| Compound | Space group | Functional | Volume of the unit cell (Z = 1) [Å³] | Volume per atom [Å³] |
|---|---|---|---|---|
| Pt2Sc3Mg | P4/mmm | MS1 | 115.6 | 19.27 |